rhombohedral Y2MgTe4 (yttrium magnesium telluride) (space group R-3m, rhombohedral) | r²SCAN+rVV10 | volumetric mass density: 5.27 g/cm³ | formation energy with respect to competing phases: 72 meV/atom | E_coh per atom: 4.36 eV per atom
stannite copper cadmium tin sulfide (space group I-42m, tetragonal), F substituting for S (FS), growth conditions most conducive to defect formation | r²SCAN with HSE06 band edges | formation energy with the Fermi level at midgap: 1.02 eV
NiFeO(PO4) (space group Pnma), (010) surface, ending in half a plane of Ni over O, from the bulk band edges | HSE06 | valence band maximum below the vacuum level: 7.66 eV
tetragonal Co2NiInN (cobalt nickel indium nitride) (space group P4/mmm, tetragonal) | r2SCAN | modulus of the nickel nuclear quadrupole coupling e²Qq/h: 14.7 MHz | highest NQR transition frequency for Ni: 7.34 MHz | EFG tensor eigenvalue Vzz for In: -0.80 ×10²¹ V/m² | (Vxx − Vyy)/Vzz at the In site: 0.00 | modulus of the indium nuclear quadrupole coupling e²Qq/h: 15.0 MHz | highest NQR transition frequency for In: 2.49 MHz
monoclinic AgSn2As3 (silver tin arsenide) (space group Cc, monoclinic), (010)-oriented surface, t_film = 12.8 Å | HSE06 (remark: doubtful: it includes the strain energy of another functional's geometry) | surface energy σ: 0.49 J/m2
α-manganese arsenide (space group P63/mmc, hexagonal) | r2SCAN | EFG tensor eigenvalue Vzz for Mn: -2.67 ×10²¹ V/m² | (Vxx − Vyy)/Vzz at the Mn site: 0.00 | modulus of the manganese nuclear quadrupole coupling e²Qq/h: 21.3 MHz | highest NQR transition frequency for Mn: 6.39 MHz | EFG tensor eigenvalue Vzz for As: 1.66 ×10²¹ V/m² | (Vxx − Vyy)/Vzz at the As site: 0.00
a-C:H (5 at.% H, density 3.186 g/cm³) | r²SCAN+rVV10 (remark: a learned potential made the glass; the glass is under strong stress) | specific heat capacity in the harmonic approximation at 500 K: 1.21 J/(g K) | specific heat capacity in the harmonic approximation at 600 K: 1.41 J/(g K)
orthorhombic AgMg2F5 (silver magnesium fluoride) (space group Cmcm, orthorhombic) | r2SCAN | Fröhlich coupling constant α for electrons: 3.59 | electron polaron binding energy: 191 meV | electron polaron mass: 1.3 mₑ | Fröhlich α (holes): 12.4 | average longitudinal optical (LO) phonon energy: 51 meV
orthorhombic Ba-Al compound BaAl2 (space group Imma, orthorhombic) | r2SCAN | plasma energy ħω_p: 1.79 eV | vF,rms: 5.43 ×10⁵ m/s | ρλ: 88.5 ×10⁻¹⁶ Ω m² | minimum plasma frequency: 1.34 eV | largest principal plasma frequency: 2.19 eV | ρλ product along the best axis: 61.9 ×10⁻¹⁶ Ω m²
monoclinic Ba-Sr-Ir compound BaSr3Ir2 (space group C2/m, monoclinic) | r²SCAN+rVV10 | EFG tensor eigenvalue Vzz for Ba: -9.20 ×10²¹ V/m² | modulus of the barium nuclear quadrupole coupling e²Qq/h: 52.5 MHz | highest NQR transition frequency for Ba: 26.9 MHz
Cu2Zn0.75Mg0.25SiSe4 (space group Pmn21, orthorhombic), random mixed crystal | r2SCAN | mixing enthalpy ΔH_mix: 0.7 meV/atom | enthalpic interaction parameter: 0.028 eV per shared site | volumetric mass density: 5.12 g/cm³ | departure of the cell volume from Vegard's law (positive if larger): 0.0 %
RbNaMgO2 (space group C2/c), +1.5% biaxial strain in the (001) plane | PBEsol | E_strain: 2.059 meV/atom | direction-averaged in-plane stress σip (positive for tension): 1.358 GPa
tetragonal MgHgSn2As4 (magnesium mercury tin arsenide) (space group I-4, tetragonal) | r²SCAN+rVV10 | electron band mass: 0.03 mₑ
monoclinic TiVO4 (titanium vanadium oxide) (space group P21/c, monoclinic), (10-1)-oriented surface, terminated by 2 O over TiV, from the bulk band edges | r²SCAN+U | valence band maximum below the vacuum level: 6.85 eV
Sc2IrNi3 (space group R-3m), Mn substituting for Sc, 1 in 8 | PBEsol | a: 4.795 Å | c-axis lattice parameter: 12.45 Å | mean distance between the dopant and its 16 nearest neighbours: 2.866 Å | change in average atomic volume: -1.258 %
cubic Laves phase CaRh2 | r2SCAN | average Ca Bader charge: 1.34 e | average Rh Bader charge: -0.67 e
orthorhombic Ca3AsN, Se substituting for As (SeAs), growth conditions most conducive to defect formation | r²SCAN with HSE06 band edges (remark: further charges may be stable) | formation energy (charge +1, Fermi level at VBM): -0.91 eV | formation energy (charge 0, Fermi level at VBM): 0.78 eV
cubic Ir3Ge7 (iridium germanide) (space group Im-3m, cubic) | r²SCAN, harmonic | phonon cutoff frequency from r2SCAN: 282 cm^-1 | min. cell-doubling phonon freq. (r2SCAN, imaginary as negative): 67 cm^-1 | r2SCAN first phonon gap ω_top/ω_bottom (no gap = 1): 1 | r2SCAN rms vibrational amplitude of Ge per Cartesian direction at 0 K: 0.0383 Å | centroid of the Ge-projected phonon DOS calculated with r2SCAN: 180 cm^-1 | mean force constant of Ge (r2SCAN): 151 N/m
FePd2O6 (space group P-31m) | r²SCAN+rVV10 | ⟨ωph⟩: 394 cm^-1 | equivalent Debye temperature for the first phonon frequency moment: 755 K | largest gap in the vibrational density of states (VDOS): 21 cm^-1 | vibrational zero-point energy: 73.2 meV/atom | cv at 298 K: 0.449 J/(g K)
orthorhombic Zr-Co-Sn compound Zr2Co2Sn (space group Cmmm, orthorhombic) | r2SCAN | density of states at the Fermi level with spin-orbit coupling: 0.65 per eV per atom
hexagonal Mg4RuIrGe2 (magnesium ruthenium iridium germanide) (space group P-6m2, hexagonal) | r2SCAN | density of states at the Fermi level with spin-orbit coupling: 0.50 per eV per atom
monoclinic Ba-Sr-Ag compound Ba2Sr2Ag3 (space group C2/m, monoclinic) | r2SCAN | modulus of the strontium nuclear quadrupole coupling e²Qq/h: 41.8 MHz | highest NQR transition frequency for Sr: 6.46 MHz
cubic Ca6InGaO2 (calcium indium gallium oxide) (space group Fm-3m, cubic), external pressure of 1 GPa | WC | calculated bandgap energy: 0.00 eV
Li3ScTiV3Co5Ge5 (space group Cm) | optB86b-vdW | calculated bandgap energy: 0.63 eV
monoclinic Sc2GeTe4 (space group C2/m, monoclinic), electron carriers | HSE06 + spin-orbit coupling | thermopower at 300 K for a doping level of 1e+18 cm⁻³: -476 μV/K | thermopower at 300 K for a doping level of 1e+19 cm⁻³: -286 μV/K | thermopower at 300 K for a doping level of 1e+20 cm⁻³: -138 μV/K | thermopower at 300 K for a doping level of 1e+21 cm⁻³: -31 μV/K
tetragonal Ca-Au-In compound CaAuIn3 (space group I4mm, tetragonal) | r2SCAN | DOS at EF: 0.28 per eV per atom
monoclinic W3Ge5As (space group C2, monoclinic) | LDA | electronic density of states near the Fermi level (within about 0.2 eV): 0.327 states/eV per atom
orthorhombic Ba2MnS3 (barium manganese sulfide) (space group Pnma, orthorhombic), (101)-oriented surface, terminated by Ba over 2 S and BaS | r²SCAN+rVV10 | calculated electronic band gap of the surface: 1.75 eV
orthorhombic C6H3OP (space group Pnma, orthorhombic) | r²SCAN+rVV10 | stiffness matrix element C44: 10.9 GPa | stiffness matrix element C55: 3.7 GPa | stiffness matrix element C66: 2.6 GPa
amorphous Hf59La32Sr9 oxynitride with 30% N | r²SCAN+rVV10 (remark: a learned potential made the glass) | specific heat capacity in the harmonic approximation at 500 K: 0.317 J/(g K) | specific heat capacity in the harmonic approximation at 600 K: 0.325 J/(g K)
MAX-phase Zr2GaC, He at an interstitial site (He(i)) | r2SCAN | binding energy Eb of one inserted He atom: -1.32 eV | ΔV on adding one He atom: 4.2 Å3 | change in total cell magnetisation on addition of one helium atom: 0.00 μB
monoclinic W2SeS3 (space group Pm, monoclinic), W vacancy (VW), site 1b, x/a = 0.49, y/b = 0.5, z/c = 1.0 | r²SCAN+rVV10 with HSE06 band edges (remark: further charges may be stable) | acceptor level (0/1-) above Ev: 0.41 eV | acceptor level (0/1-) below Ec: 1.13 eV | double acceptor level (1-/2-) above Ev: 0.82 eV | double acceptor level (1-/2-) below Ec: 0.71 eV | triple acceptor level (2-/3-) above Ev: 1.30 eV | triple acceptor level (2-/3-) below Ec: 0.23 eV